Computed values

We ran DFT-r2SCAN on Fe2AgNaS4 [No. 7] and found that its cell volume (Z = 2) is 349.9 Å³.

We ran SevenNet-l3i5 (machine-learned potential) on SbAlPAs [No. 160] and found that its cell volume (hexagonal axes, Z = 6) is 670.9 Å³.

When Hf2GeSiO8 [No. 119] is calculated with SevenNet-0 (machine-learned potential), the cell volume (24 atoms) is 274.3 Å³.

When Ru3CrV4 [No. 123] is calculated with DFT-PBEsol, the cell volume is 102.4 Å³ and the number of formula units Z is 1.

We ran PBE+D3(BJ) on TaAlSe4 [No. 10] and found that its cell volume (6 atoms) is 131.7 Å³.

When WZrGe [No. 129] is calculated with PET-OMat-S (machine-learned potential), the cell volume (6 atoms) is 107.8 Å³.

When IrMn3Hf2 [No. 166] is calculated with DFT-r2SCAN (remark: not the ground state), the cell volume (hexagonal axes) is 289.4 Å³ and the number of formula units Z is 3.

We ran DFT-r2SCAN on Ga2Ti5As [No. 38] and found that its cell volume (Z = 4) is 515.2 Å³ and its volume per atom is 16.10 Å³.

When Cd2PbSe3 [No. 15] is calculated with MACE-MPA-0 (machine-learned potential), the cell volume (Z = 4) is 617.8 Å³ and the volume per atom is 25.74 Å³.

We ran DFT-PBEsol on Nb2Sr3O8 [No. 166] and found that its cell volume (hexagonal axes, Z = 3) is 602.6 Å³.

When Li8SnO6 [P63cm] is calculated with DFT (LDA), the cell volume is 280.4 Å³ and the number of formula units Z is 2.

When Ba4PtHgI2 [P2/m] is calculated with r2SCAN+rVV10, the cell volume is 327.3 Å³ and the number of formula units Z is 1.

We ran HSE06+D3 on C5H8NO3PTe [P21/c] and found that its cell volume is 886.5 Å³, its number of formula units Z is 4 and its volume per atom is 11.66 Å³.

When Be2SeS [No. 122] is calculated with DFT-r2SCAN, the cell volume (16 atoms) is 252.0 Å³.

When Hg5ZnS2Te4 [P3m1] is calculated with vdW-DF3-opt2, the cell volume is 375.7 Å³, the number of atoms in the cell is 12 and the volume per atom is 31.31 Å³.

When AlTlCu2SeS3 [No. 1] is calculated with DFT-r2SCAN, the cell volume is 168.2 Å³, the number of atoms in the cell is 8 and the volume per atom is 21.02 Å³.